With r2SCAN+rVV10, we obtain for marcasite-type NiSb2 (010) deposited on orthorhombic Sr3Sn2O7 (001) a shortest distance across of 2.02 Å and an interface dipole of 0.77 eV.

Calculations on hexagonal Ti2AlC (0001) deposited on cubic BAs (110) with r2SCAN+rVV10 yield a shortest distance across of 2.20 Å and an interface dipole of -0.0470 eV.

Calculations on rhombohedral Bi (0001) deposited on wurtz-stannite Cu2HgSiS4 (110) with r2SCAN+rVV10 yield a shortest distance across of 2.87 Å and an interface dipole of -0.816 eV.

Calculations on Im-3m Nb(110) on R3c ZnSnO3(11-20) with r2SCAN+rVV10 yield a shortest distance across of 2.06 Å and an interface dipole of -0.66 eV.

With r2SCAN+rVV10, we obtain for cubic ThN (100) deposited on rhombohedral B (10-11) a shortest distance across of 2.55 Å and an interface dipole of -2.57 eV.

Calculations on tetragonal ZnF2 (100) deposited on cubic Si (100), lattice match 2 with r2SCAN+rVV10 yield a shortest distance across of 1.67 Å and an interface dipole of 0.223 eV.

Calculations on CsCl-type TbZn (111) deposited on trigonal Cs2PtC2 (10-10) with r2SCAN+rVV10 yield a shortest distance across of 2.51 Å and an interface dipole of 2.29 eV.

With r2SCAN+rVV10, we obtain for P21/c MoO2(010) on Pnma YScO3(110) a shortest distance across of 1.88 Å and an interface dipole of 0.16 eV.

With r2SCAN+rVV10, we obtain for fcc Co (100) deposited on tetragonal AgAlS2 (103) a shortest distance across of 2.21 Å and an interface dipole of -1.53 eV.

Calculations on CaCu5-type ThIr5 (10-10) deposited on trigonal SrMg2As2 (0001), lattice match 2 with r2SCAN+rVV10 yield a shortest distance across of 2.42 Å and an interface dipole of 2.42 eV.

With r2SCAN+rVV10, we obtain for Pbam Ru5Si3(010) on I4/mmm SnF4(001) a shortest distance across of 1.67 Å and an interface dipole of -2.47 eV.

Calculations on Imma Zn2SnO4(101) [spinel (111)] on Fm-3m HfO2(111) with r2SCAN+rVV10 yield a shortest distance across of 1.85 Å.

With r2SCAN+rVV10, we obtain for C2/m TaAs2(100) on Cmcm BaPdS2(110) a shortest distance across of 2.34 Å and an interface dipole of 2.09 eV.

With r2SCAN+rVV10, we obtain for P-3m1 Sb2Te(0001) on P-3m1 Ge2Sb2Te5(0001) a shortest distance across of 3.57 Å and an interface dipole of -0.12 eV.

With r2SCAN+rVV10, we obtain for rutile RuO2 (110) deposited on ε-GaSe (0001) a shortest distance across of 3.03 Å and an interface dipole of 0.198 eV.

With r2SCAN+rVV10, we obtain for Fm-3m ThN(100) on Fm-3m CaO(100), fit 2 a shortest distance across of 2.71 Å and an interface dipole of 1.58 eV.

With r2SCAN+rVV10, we obtain for Heusler Co2FeGa (111) deposited on trigonal SrMg2Sb2 (0001) a shortest distance across of 2.47 Å and an interface dipole of 1.01 eV.

With r2SCAN+rVV10, we obtain for orthorhombic MoP2 (010) deposited on tetragonal HfO2 (001) a shortest distance across of 1.64 Å and an interface dipole of 0.76 eV.

Calculations on antifluorite Ir2P (111) deposited on zircon-type HfSiO4 (100) with r2SCAN+rVV10 yield a shortest distance across of 2.07 Å and an interface dipole of -0.12 eV.

Calculations on cubic TiN (100) deposited on rock-salt KF (100) with r2SCAN+rVV10 yield a shortest distance across of 2.23 Å and an interface dipole of 1.83 eV.

Calculations on Fm-3m HfC(100) on R-3m RbPrSe2(10-14) with r2SCAN+rVV10 yield a shortest distance across of 2.72 Å and an interface dipole of 0.378 eV.

With r2SCAN+rVV10, we obtain for tetragonal Ba3SiO5 (112) deposited on rock-salt LiI (110) a shortest distance across of 1.90 Å and an interface dipole of -2.69 eV.

Calculations on P42/nmc HfO2(001) on Fd-3m C(100) with r2SCAN+rVV10 yield a shortest distance across of 1.43 Å and an interface dipole of -1.02 eV.

With r2SCAN+rVV10, we obtain for hexagonal MoC (10-10) deposited on cubic InSb (100) a shortest distance across of 2.25 Å and an interface dipole of 1.17 eV.

Calculations on cubic Nb3Sn (110) deposited on hexagonal NaO (10-10) with r2SCAN+rVV10 yield a shortest distance across of 1.94 Å and an interface dipole of 2.61 eV.

Calculations on Im-3m Nb(110) on R-3m CdCl2(0001) with r2SCAN+rVV10 yield a shortest distance across of 2.55 Å and an interface dipole of 0.818 eV.

Calculations on CsCl-type PrHg (110) deposited on triclinic HfZrO4 (001) [baddeleyite (001)] with r2SCAN+rVV10 yield a shortest distance across of 2.33 Å and an interface dipole of -0.31 eV.

With r2SCAN+rVV10, we obtain for hexagonal Mg (10-11) deposited on X1-La2SiO5 (10-1) a shortest distance across of 2.04 Å and an interface dipole of 1.66 eV.

Calculations on hexagonal Cd (10-10) deposited on PuBr3-type DyCl3 (001) with r2SCAN+rVV10 yield a shortest distance across of 3.10 Å and an interface dipole of 0.02 eV.

Calculations on C40 NbGe2 (0001) deposited on tetragonal Cu2ZnSiTe4 (001) with r2SCAN+rVV10 yield a shortest distance across of 2.30 Å and an interface dipole of -0.127 eV.

Calculations on Pmmn Cu3Sn(100) on Fm-3m PbTe(111) with r2SCAN+rVV10 yield a shortest distance across of 2.63 Å and an interface dipole of 0.687 eV.

With r2SCAN+rVV10, we obtain for CaCu5-type ThIr5 (10-10) deposited on cubic AlAs (110) a shortest distance across of 2.38 Å and an interface dipole of 1.04 eV.